When monoclinic Sn9Ta7Ti11C12 in Cm, no. 8 is calculated with r2SCAN meta-GGA, the modulus of elasticity in shear is 98 GPa and the Young's modulus is 243 GPa. When monoclinic Zn4Au2Ca3 in C2/m, no. 12 is calculated with r2SCAN meta-GGA, the modulus of elasticity in shear is 19.6 GPa, the Young's modulus is 52.3 GPa, the Poisson's ratio is 0.34, the mass per unit volume is 6.58 g/cm³, the inverse volume compressibility is 46.6 GPa and the universal elastic anisotropy (AU) is 0.81. We ran r2SCAN meta-GGA on cubic Al7Hf in Fm-3m, no. 225 and found that its modulus of elasticity in shear is 36.8 GPa, its Young's modulus is 98.4 GPa, its Poisson's ratio is 0.34, its mass per unit volume is 4.59 g/cm³, its inverse volume compressibility is 100 GPa and its universal elastic anisotropy (AU) is 0.16. We ran r2SCAN meta-GGA on LiHF2 in R-3m and found that its modulus of elasticity in shear is 18.5 GPa, its Young's modulus is 49.9 GPa, its Poisson's ratio is 0.35, its mass per unit volume is 2.30 g/cm³, its inverse volume compressibility is 49.2 GPa and its universal elastic anisotropy (AU) is 9.5. Measurements on it find a density of 2.22 g/cm³. We ran r2SCAN meta-GGA on DyNi4P2 in P42/mnm and found that its modulus of elasticity in shear is 85.2 GPa, its Young's modulus is 221 GPa, its Poisson's ratio is 0.30, its mass per unit volume is 8.59 g/cm³, its inverse volume compressibility is 184 GPa and its universal elastic anisotropy (AU) is 0.21. When hexagonal Rh6MgSiP3 in P-6m2, no. 187 is calculated with r2SCAN meta-GGA, the modulus of elasticity in shear is 70.7 GPa, the Young's modulus is 192 GPa, the Poisson's ratio is 0.36, the mass per unit volume is 8.37 g/cm³, the inverse volume compressibility is 220 GPa and the universal elastic anisotropy (AU) is 0.51. When orthorhombic Al3Ir2La in Cmcm, no. 63 is calculated with r2SCAN meta-GGA, the modulus of elasticity in shear is 52 GPa and the Young's modulus is 138 GPa. We ran r2SCAN meta-GGA on monoclinic Zn11PtSc in C2/m, no. 12 and found that its modulus of elasticity in shear is 45.3 GPa, its Young's modulus is 119 GPa, its Poisson's ratio is 0.31, its mass per unit volume is 8.23 g/cm³, its inverse volume compressibility is 107 GPa and its universal elastic anisotropy (AU) is 0.40. When cubic Ru2Hg2O7 in Fd-3m, no. 227 is calculated with r2SCAN meta-GGA, the modulus of elasticity in shear is 82.8 GPa, the Young's modulus is 216 GPa, the Poisson's ratio is 0.30, the mass per unit volume is 8.89 g/cm³, the inverse volume compressibility is 182 GPa and the universal elastic anisotropy (AU) is 0.10. When monoclinic Fe2ZrYGe2C in Cm, no. 8 is calculated with r2SCAN meta-GGA, the modulus of elasticity in shear is 78.6 GPa, the Young's modulus is 196 GPa, the Poisson's ratio is 0.25, the mass per unit volume is 6.82 g/cm³, the inverse volume compressibility is 130 GPa and the universal elastic anisotropy (AU) is 0.44. We ran r2SCAN meta-GGA on orthorhombic Al2GaRhSc3Ge2 in Amm2, no. 38 and found that its modulus of elasticity in shear is 79.4 GPa, its Young's modulus is 193 GPa, its Poisson's ratio is 0.21, its mass per unit volume is 5.41 g/cm³, its inverse volume compressibility is 112 GPa and its universal elastic anisotropy (AU) is 0.17. We ran r2SCAN meta-GGA on NbNiRh in Amm2 and found that its modulus of elasticity in shear is 63.5 GPa, its Young's modulus is 174 GPa, its Poisson's ratio is 0.37, its mass per unit volume is 10 g/cm³, its inverse volume compressibility is 227 GPa and its universal elastic anisotropy (AU) is 1.9. When orthorhombic TbAsS in Pnma, no. 62 is calculated with r2SCAN meta-GGA, the modulus of elasticity in shear is 61.1 GPa, the Young's modulus is 149 GPa, the Poisson's ratio is 0.22, the mass per unit volume is 7.03 g/cm³, the inverse volume compressibility is 89.6 GPa and the universal elastic anisotropy (AU) is 0.44. We ran r²SCAN+U on monoclinic CuFe3P4O16 in Pm, no. 6 and found that its modulus of elasticity in shear is 45.7 GPa, its Young's modulus is 108 GPa, its Poisson's ratio is 0.18, its mass per unit volume is 3.61 g/cm³, its inverse volume compressibility is 55.3 GPa and its universal elastic anisotropy (AU) is 1.1. When monoclinic C16H14CdN2O6 in C2/c, no. 15 is calculated with r²SCAN+rVV10, the modulus of elasticity in shear is 8.4 GPa, the Young's modulus is 22.3 GPa, the Poisson's ratio is 0.32, the mass per unit volume is 2.00 g/cm³, the inverse volume compressibility is 17.2 GPa and the universal elastic anisotropy (AU) is 4.0. When orthorhombic La2Se3O9 in Pnma, no. 62 is calculated with r2SCAN meta-GGA, the modulus of elasticity in shear is 26.5 GPa, the Young's modulus is 69.6 GPa, the Poisson's ratio is 0.31, the mass per unit volume is 5.07 g/cm³, the inverse volume compressibility is 61.1 GPa and the universal elastic anisotropy (AU) is 0.95. We ran r2SCAN meta-GGA on tetragonal In3Ag4MgLa2 in P-4m2, no. 115 and found that its modulus of elasticity in shear is 13.9 GPa, its Young's modulus is 39.0 GPa, its Poisson's ratio is 0.40, its mass per unit volume is 7.33 g/cm³ and its inverse volume compressibility is 66.2 GPa. We ran r2SCAN meta-GGA on rhombohedral Al8Y3Tb in R3m, no. 160 and found that its modulus of elasticity in shear is 68 GPa and its Young's modulus is 162 GPa. We ran r²SCAN+rVV10 on Sr2SiSe4 in P21/c and found that its modulus of elasticity in shear is 18 GPa and its Young's modulus is 46 GPa. We ran r2SCAN meta-GGA on tetragonal CuYOTe in P4/nmm, no. 129 and found that its modulus of elasticity in shear is 31.2 GPa, its Young's modulus is 83.0 GPa, its Poisson's ratio is 0.33, its mass per unit volume is 6.60 g/cm³, its inverse volume compressibility is 80.3 GPa and its universal elastic anisotropy (AU) is 1.5. When triclinic C5H4LiNO3S in P-1, no. 2 is calculated with r²SCAN+rVV10, the modulus of elasticity in shear is 7.8 GPa, the Young's modulus is 20.8 GPa, the Poisson's ratio is 0.33, the mass per unit volume is 1.74 g/cm³, the inverse volume compressibility is 18.8 GPa and the universal elastic anisotropy (AU) is 2.3. When rhombohedral In4AgPd2Rh in R-3m, no. 166 is calculated with r2SCAN meta-GGA, the modulus of elasticity in shear is 25.6 GPa, the Young's modulus is 71.9 GPa, the Poisson's ratio is 0.40, the mass per unit volume is 10.3 g/cm³, the inverse volume compressibility is 123 GPa and the universal elastic anisotropy (AU) is 3.1. When monoclinic GaAu2Te3 in Cc, no. 9 is calculated with r²SCAN+rVV10, the modulus of elasticity in shear is 14.4 GPa, the Young's modulus is 40.1 GPa, the Poisson's ratio is 0.39, the mass per unit volume is 7.95 g/cm³, the inverse volume compressibility is 59.7 GPa and the universal elastic anisotropy (AU) is 1.4. We ran r²SCAN+U on orthorhombic WVO4 in Pna21, no. 33 and found that its modulus of elasticity in shear is 114 GPa, its Young's modulus is 294 GPa, its Poisson's ratio is 0.29, its mass per unit volume is 7.77 g/cm³, its inverse volume compressibility is 233 GPa and its universal elastic anisotropy (AU) is 0.72.